DFT results

r2SCAN meta-GGA predicts that YNi4Sn6 in I-42m has a V/N of 19.4 Å³ per atom.
r²SCAN+rVV10 gives monoclinic AsS2 (100) covered by α-BaCu2S2 (100) a shortest nearest-neighbour distance across the interface of 2.18 Å.
r2SCAN meta-GGA gives Ba2 La3 Sn4 in P21/c a bulk elastic modulus of 42 GPa.
r2SCAN meta-GGA gives Cu1 Rh1 Zr4 in Cmmm a number of electrons in occupied 4d states per Zr atom of 3.1, an occupied Zr 4d band center relative to the Fermi level of -1.75 eV, a number of electrons in occupied 4d states per Rh atom of 8.3, an occupied Rh 4d band center relative to the Fermi level of -3.07 eV, a number of electrons in occupied 3d states per Cu atom of 9.7 and an occupied Cu 3d band center relative to the Fermi level of -3.44 eV.
r2SCAN meta-GGA predicts that Ca3 Ni2 P4 Zn2 in P-3m1 has a charge-current spin polarization Pj of -11 %.
GGA-PBEsol gives bismuth niobate in C2/c a one-third of the trace of the high-frequency dielectric tensor of 6.907 and a n∞ (orientational average) of 2.628.
LAK gives a neutral native lead interstitial in Pb3 S4 Se1 Sn2 in Imm2 (30-atom cell, μi = μi(pure element)) (remark: doubtful: it includes the strain energy of another functional's geometry) a formation energy of 2.42 eV.
r²SCAN+rVV10 predicts that Mg1 Se4 Sn1 Zn1 in I-4 has a Pugh's ratio B/G of 1.91, a vl of 3.66 km s⁻¹, a shear sound velocity of 2.03 km s⁻¹, a mean sound velocity vm of 2.26 km s⁻¹, a Debye temperature of 226 K and a lower limit of lattice thermal conductivity of 0.48 W/(m K).
r2SCAN meta-GGA gives the (012) surface of Mg8Cd7ZnTe4Se12 in P1 a surface formation energy of 0.40 J/m^2.
r2SCAN meta-GGA gives Rh5 Sb1 Y2 Zn2 in P4/mbm an E_form of -0.72 eV per atom.
r²SCAN+rVV10 shifted to the HSE06 gap gives Ce1 Rb3 Te6 Y2 in C2/m a calculated E_onset − Eg of 1.52 eV, a direct absorption onset at α = 10 μm⁻¹ of 4.12 eV, an α_dir(589 nm) of 0.00 per μm and a photovoltaic efficiency limit of a 0.5 μm film from direct optical transitions of 1.9 %.
r2SCAN meta-GGA predicts that MgPt2Al5 in Immm has a bulk elastic modulus of 99 GPa.
r²SCAN+U gives O3 Sr1 V1 in P21/m an rms atomic displacement of strontium per Cartesian direction at 298 K of 0.091 Å, an rms atomic displacement of vanadium per Cartesian direction at 298 K of 0.076 Å and an rms atomic displacement of oxygen per Cartesian direction at 298 K of 0.098 Å.
r²SCAN+rVV10 predicts that Ce1 La2 Na3 Te6 in C2/m has an energy above the convex hull of 0.0 meV per atom, a cohesive energy of 4.22 eV per atom, a density of 5.11 g/cm3 and a formation enthalpy with spin-orbit coupling of -1.613 eV per atom.
r2SCAN meta-GGA gives Y11Rh4In9 in Cmmm a number of electrons in occupied 4d states per Y atom of 2.0, an occupied Y 4d band center relative to the Fermi level of -2.04 eV, a number of electrons in occupied 4d states per Rh atom of 8.4, an occupied Rh 4d band center relative to the Fermi level of -2.35 eV, a number of electrons in occupied 5s states per In atom of 1.1 and an occupied In 5s band center relative to the Fermi level of -5.81 eV.
GGA-PBEsol gives Nb1 Pt3 in Pm-3m a density of states within about 0.2 eV of the Fermi energy of 1.341 states/eV per atom, an avg. Fermi velocity vF of 2.549 10⁵ m/s, a Hill shear modulus of 89.92 GPa, a polycrystalline Young's modulus (Hill) of 243.7 GPa, a stiffness matrix element C11 of 385.6 GPa and a stiffness matrix element C12 of 228.6 GPa.
OFR2 gives skutterudite rhodium triantimonide an isotropic shear modulus of 58.8 GPa, a polycrystalline elastic modulus E of 148 GPa, an isotropic Poisson ratio ν of 0.258, a stiffness matrix element C11 of 198 GPa, a stiffness matrix element C12 of 53.9 GPa and a stiffness matrix element C13 of 53.9 GPa.
r2SCAN meta-GGA predicts that Bi1 Ca1 O5 Ti1 in P21/c has an avg. Bader charge (Ca) of 1.63 e, an avg. Bader charge (Bi) of 2.20 e, an avg. Bader charge (Ti) of 2.25 e and an avg. Bader charge (O) of -1.22 e.
r2SCAN meta-GGA predicts that Ga1 Ni7 in Fm-3m has a density of 9.23 g/cm3.
r²SCAN shifted to the HSE06 gap gives Ba1 Ca1 Li2 P2 in P-3m1 a calculated E_onset − Eg of 0.39 eV, a direct absorption onset at α = 10 μm⁻¹ of 2.35 eV, an α_dir(589 nm) of 3.3 per μm and a photovoltaic efficiency limit of a 0.5 μm film from direct optical transitions of 19.7 %.
r²SCAN+rVV10 gives hexagonal Li3P (0001) covered by β-PbF2 (111) an interfacial work of separation of 1.05 J/m^2, a shortest nearest-neighbour distance across the interface of 1.77 Å and an interface dipole of 0.847 eV.
r²SCAN+U predicts that Cu1 O6 Pt3 in Cmmm has a number of electrons in occupied 3d states per Cu atom of 9.3, an occupied Cu 3d band center relative to the Fermi level of -4.00 eV, a number of electrons in occupied 5d states per Pt atom of 7.8, an occupied Pt 5d band center relative to the Fermi level of -4.07 eV, a number of electrons in occupied 2p states per O atom of 4.9 and an occupied O 2p band center relative to the Fermi level of -5.24 eV.
HSE06 hybrid DFT gives As1 Bi1 Cs4 Cu2 in Amm2 a calculated minimum direct band gap of 1.61 eV, a calculated SOC-corrected band gap of 1.43 eV and a calculated minimum direct band gap with spin-orbit coupling of 1.51 eV.
a learned potential gives amorphous Si63La20Al17 oxynitride with 40% N a density of 3.694 g/cm3, an atom density of 76.500 atoms/nm³ and a coordination number averaged over all cations of 4.685.
r²SCAN+U gives Mg1 Mo2 O10 P2 in P1 a hole effective mass along [011] of 0.70 m₀ and a hole effective mass mh* at 26° to the [1−11] axis of 38 m₀.
r²SCAN+U and HSE06 predicts that pyrochlore Hg2Ni2OF6 has a position of the strongest infrared absorption band of 330 cm-1, an intensity of the strongest IR band of 1066 km/mol, a combined IR intensity of all vibrational modes of 2603 km/mol and a highest LO frequency of the IR-active modes of 511 cm-1.
r2SCAN meta-GGA predicts that Mg3RhPd2 in P4/mmm has a lightness in the CIE L*a*b* color space of 83, a CIE a* of 2, a CIELAB yellow-blue coordinate b* of 8 and a metric chroma C*ab of 8.
r2SCAN meta-GGA gives ytterbium(II) chloride in Pnnm (remark: 4f levels left out) a Hill shear modulus of 16.32 GPa, a polycrystalline Young's modulus (Hill) of 41.22 GPa, an isotropic Poisson ratio (VRH) of 0.263, a polycrystalline longitudinal sound velocity of 3.160 km s⁻¹ and a speed of sound (shear waves, polycrystal) of 1.793 km s⁻¹.
r2SCAN meta-GGA gives RbTlMoO4 in P21/m a CBM effective mass of 1.70 m₀.
r2SCAN meta-GGA gives Au1 Ca6 Pd3 in P21/m an orbital-resolved DOS at EF for Ca 3d (eV⁻¹ per Ca atom) of 0.42, an orbital-resolved DOS at EF for Pd 4d (eV⁻¹ per Pd atom) of 0.086 and an orbital-resolved DOS at EF for Au 5d (eV⁻¹ per Au atom) of 0.041.
DFT-LDA predicts that Ag4 Ca2 Ga3 Mg1 in P-4m2 has an E_form of -0.32 eV per atom.
GW (G0W0@HSE06) predicts that Cu2 Hg1 Se1 Sn1 Te3 in Cm has a QP renormalization factor Z_VBM of 0.72 and a quasiparticle residue at the bottom of the conduction band of 0.75.